First-principles data

At the HSE06 level, a CdGa4P4S(11-20) slab (R3m) (outermost layer CdGa4P4S, subsurface CdGa4P4S, from the bulk band edges) shows an E_vac − E_VBM of 5.77 eV.
At the r²SCAN level, MnGe2Se4 (Pnma) shows a crystallographic density Dx of 4.80 g/cm³, an energy above the convex hull of competing phases of 39 meV atom⁻¹ and an E_coh per atom of 3.45 eV per atom.
At the r²SCAN level, the point defect Li_i⁰ in Li2MgRuO4 (P2/m) (32-atom supercell) shows a max. displacement of host atoms of 1.598 Å.
According to r²SCAN, the (010) surface of Ta4Nb8O28BrF3 (Cmmm) has a surface energy per unit area of 0.44 J/m².
At the r²SCAN+SOC level, free holes in NaBa3TaO6 (R-3c) (remark: The holes are so heavy that they may hop rather than move in bands, which the calculation assumes) shows a S (600 K, doping 1e+18 cm⁻³) of 821 uV/K, a S (600 K, doping 1e+19 cm⁻³) of 622 uV/K, a S (600 K, doping 1e+20 cm⁻³) of 424 uV/K and a S (600 K, doping 1e+21 cm⁻³) of 226 uV/K.
At the r²SCAN level, La2RhIrSn4 (Amm2) shows a real part of the relative permittivity at 633 nm of 1.4 and an imaginary permittivity ε″ at 633 nm of 16.
According to r²SCAN, Ba3Si4 (Immm) has a worst-axis resistivity scaling figure of merit ρ0 × λ of 55.3 ×10⁻¹⁶ Ω m².
According to r²SCAN+rVV10 shifted to the HSE06 gap, TlSr2PuBr8 (P2/m) has a direct absorption edge (α = 1 μm⁻¹) of 4.39 eV, a theoretical absorption threshold measured from the band-gap energy of 1.53 eV, a direct absorption edge (α = 10 μm⁻¹) of 5.62 eV, a linear absorption coefficient (direct transitions, 589 nm) of 0.00 per μm and a photovoltaic efficiency limit of a 0.5 μm film from direct optical transitions of 0.5 %.
At the r²SCAN and r²SCAN+rVV10 level, BaSeS2 (P-421m) (remark: signs depend on the cell's orientation) shows a r63 (electronic contribution) of 0.16 pm/V and a r41 (electronic contribution) of 0.17 pm/V.
According to r²SCAN+U, CuPdPuO6 (P-1) has a distance to the convex hull of 108 meV atom⁻¹, a crystallographic density Dx of 7.91 g/cm³ and a formation energy E_f calculated with spin–orbit coupling (SOC) of -1.540 eV per atom.
According to r²SCAN, o-MoRuP has an optical reflectivity R at 450 nm of 57 %, an optical reflectivity R at 550 nm of 59 %, an optical reflectivity R at 633 nm of 58 % and an optical reflectivity R at 650 nm of 58 %.
According to r²SCAN+U, Fe2V3Sb(PO4)6 (P1) has an average Bader volume per Fe atom of 11.4 Å^3, an average Bader volume per V atom of 7.8 Å^3, an average Bader volume per Sb atom of 8.7 Å^3, an average Bader volume per P atom of 2.8 Å^3 and an average Bader volume per O atom of 15.3 Å^3.